With r²SCAN, we obtain for Zr6Rh5Au [Immm] a formation energy relative to the convex hull of 101 meV per atom, a cohesive energy of the solid of 6.12 eV per atom, a density of states at the Fermi level of 0.91 per eV per atom, a γ_bare of 25.7 mJ/(mol K²), a mass density of 9.61 g/cm3 and a spin-orbit-corrected formation energy per atom of -0.733 eV per atom.
With r²SCAN, we obtain for Ba6HfO8 [Fm-3m] a S_vib(50 K) of 64 J/(mol K), a S_vib(100 K) of 170 J/(mol K), a S_vib(200 K) of 346 J/(mol K), a S_vib(298 K) of 474 J/(mol K), a S_vib(600 K) of 722 J/(mol K) and a S_vib(1000 K) of 909 J/(mol K).